DFT results

Formula	Space group	Functional	Remark	Result
intermetallic ScNiZn3Bi4	P3, trigonal	r2SCAN+rVV10	-	unit-cell volume 1678 Å³; number of atoms in the cell 72
3R-TaS2	-	optB86b-vdW	-	volume of the conventional unit cell (hexagonal axes) 174.2 Å³; number of atoms in the cell 9
Lu6B4O22C4	C2/c, monoclinic	r²SCAN	-	cell volume V 1855 Å³; number of formula units Z 4
AgSn4Se5	I4/m	PET-OMAD-S (machine-learned potential)	-	cell volume V (Z = 2) 491.8 Å³
intermetallic BaZn2	Imma, orthorhombic	HSE06	-	unit-cell volume (12 atoms) 324.0 Å³; volume per atom 27.00 Å³
Th2N2Te	P-3m1, trigonal	r²SCAN	-	volume of the conventional unit cell (5 atoms) 110.1 Å³
intermetallic ScNiPdPt	Pmmm, orthorhombic	r²SCAN	-	volume of the conventional unit cell (4 atoms) 58.80 Å³
Mn2O6Te	P31m, trigonal	GGA-PBE	-	unit cell volume (9 atoms) 103.7 Å³
LaMg4Ni	P-62m	r²SCAN	-	unit cell volume (Z = 3) 407.9 Å³; volume per atom 22.66 Å³
SnTa12GeSi2	Fm-3, cubic	r²SCAN	-	unit cell volume 1104 Å³; number of formula units Z 4
LaGd2In	P4/mmm	MACE-MPA-0 (machine-learned potential)	not the ground state	unit cell volume 124.0 Å³; number of atoms in the cell 4
TaCo3CuAs4 (tantalum cobalt copper arsenide)	Pm, monoclinic	r2SCAN+rVV10	-	cell volume (72 atoms) 1000 Å³
HfSiCSn	P3m1	GGA-PBEsol	-	cell volume 212.3 Å³; number of atoms in the cell 12
MoPd4	I4/m	GGA-PBEsol	-	unit cell volume 145.0 Å³; number of atoms in the cell 10
cubic GaSb	-	GGA-PBE	-	volume of the conventional unit cell 240.4 Å³; number of formula units Z 4
intermetallic Y2In	P63/mmc, hexagonal	r²SCAN	-	volume of the unit cell 170.4 Å³; number of atoms in the cell 6; volume per atom 28.40 Å³